DFT results

With PBE+D3(BJ), we obtain for ZrSSe [P3m1] a conventional cell volume of 69.25 Å³ and a number of formula units Z of 1.

Calculations on Ag<sub>2</sub>HgSe<sub>2</sub> [P2<sub>1</sub>/c] with optB86b-vdW yield a conventional cell volume of 227.2 Å³ and a number of atoms in the cell of 10.

With PBEsol, we obtain for AuPt [Pm-3m] a conventional cell volume (Z = 1) of 31.92 Å³.

Calculations on STe [Cccm] with r2SCAN+rVV10 yield a conventional cell volume (Z = 4) of 210.9 Å³ and a volume per atom of 26.36 Å³.

Calculations on stibnite (S<sub>3</sub>Sb<sub>2</sub>) with HSE06 yield a conventional cell volume (20 atoms) of 522.8 Å³.

Calculations on Se<sub>2</sub>Si [Pna2<sub>1</sub>] with r²SCAN yield a conventional cell volume of 315.0 Å³ and a number of atoms in the cell of 12.

Calculations on AgNb<sub>2</sub>Ru [P4/mmm] with HSE06 yield a conventional cell volume (4 atoms) of 64.50 Å³.

With HSE06, we obtain for Al<sub>16</sub>Ga<sub>8</sub>In<sub>8</sub>O<sub>47</sub>Te [P1] a conventional cell volume (80 atoms) of 960.8 Å³.

With r2SCAN+D4, we obtain for Ca4GdO(BO3)3 [Cm] a conventional cell volume (36 atoms) of 446.8 Å³.

Calculations on S<sub>3</sub>Ti [P2<sub>1</sub>/m] with r2SCAN-L yield a conventional cell volume of 153.6 Å³, a number of formula units Z of 2 and a volume per atom of 19.20 Å³.

With r²SCAN, we obtain for AgBaO<sub>2</sub> [Cmcm] a conventional cell volume of 287.4 Å³ and a number of atoms in the cell of 16.

With MACE-MPA-0+D3(BJ) (machine-learned potential), we obtain for CoO<sub>3</sub>Y [R-3c] a conventional cell volume (hexagonal axes, 30 atoms) of 322.1 Å³ and a volume per atom of 10.74 Å³.

With r²SCAN, we obtain for IrSiY [P2<sub>1</sub>/c] a conventional cell volume (Z = 4) of 223.8 Å³.

With r2SCAN+SOC, we obtain for Zr6C2B [P-31m] a conventional cell volume of 161.5 Å³ and a number of formula units Z of 1.

With TM, we obtain for InNPb [P4/nmm] a conventional cell volume of 118.4 Å³ and a number of formula units Z of 2.

Calculations on As<sub>2</sub>InSn<sub>2</sub> [R-3m] with vdW-DF3-opt2 yield a conventional cell volume (hexagonal axes) of 386.6 Å³ and a number of formula units Z of 3.

Calculations on Sb [Fm-3m] with PBE yield a conventional cell volume of 109.7 Å³, a number of atoms in the cell of 4 and a volume per atom of 27.43 Å³.

With PBEsol, we obtain for GeHf<sub>2</sub>SiV<sub>2</sub> [P4mm] a conventional cell volume (6 atoms) of 94.81 Å³ and a volume per atom of 15.80 Å³.

With r2SCAN+U, we obtain for Mg<sub>3</sub>O<sub>4</sub>V [I4<sub>1</sub>32] a conventional cell volume (64 atoms) of 607.4 Å³.

With SevenNet-l3i5 (machine-learned potential), we obtain for Al<sub>8</sub>Fe<sub>9</sub>In<sub>4</sub> [P1] a conventional cell volume of 314.6 Å³, a number of atoms in the cell of 21 and a volume per atom of 14.98 Å³.

Calculations on Hf<sub>2</sub>InTi [P4/mmm] with r²SCAN yield a conventional cell volume (Z = 1) of 82.24 Å³.

With r²SCAN, we obtain for Au<sub>12</sub>CuPd<sub>3</sub> [P4/mmm] a conventional cell volume (16 atoms) of 266.4 Å³.

With PET-OMat-S (machine-learned potential), we obtain for Mo<sub>5</sub>Nb [Cmmm] a conventional cell volume of 194.0 Å³ and a number of formula units Z of 2.

With r²SCAN, we obtain for Ag<sub>2</sub>O<sub>9</sub>Ti<sub>4</sub> [C2/m] a conventional cell volume (60 atoms) of 744.6 Å³.

Calculations on Al<sub>2</sub>CoNi [P4/mmm] with r²SCAN yield a conventional cell volume of 46.04 Å³ and a number of atoms in the cell of 4.

Calculations on BaO<sub>3</sub>Pb [Imma] with r²SCAN yield a conventional cell volume (20 atoms) of 315.8 Å³ and a volume per atom of 15.79 Å³.

With r²SCAN, we obtain for beta-Ga<sub>2</sub>MnS<sub>4</sub> a conventional cell volume (Z = 4) of 609.6 Å³ and a volume per atom of 21.77 Å³.

With PBEsol, we obtain for Al<sub>2</sub>GaInN<sub>4</sub> [P-42m] a conventional cell volume of 95.44 Å³ and a number of formula units Z of 1.

Calculations on NNb [P-62m] with MACE-MPA-0 (machine-learned potential) yield a conventional cell volume of 69.39 Å³ and a number of formula units Z of 3.

With PBEsol, we obtain for cubic NbO<sub>3</sub>Sr a conventional cell volume of 64.91 Å³ and a number of atoms in the cell of 5.

With PBEsol, we obtain for C<sub>2</sub>VW [P-6m2] a conventional cell volume of 44.71 Å³ and a number of formula units Z of 1.

With MACE-MPA-0 (machine-learned potential), we obtain for Co<sub>3</sub>Fe<sub>5</sub>Pt<sub>2</sub> [P4/mmm] a conventional cell volume (10 atoms) of 126.5 Å³.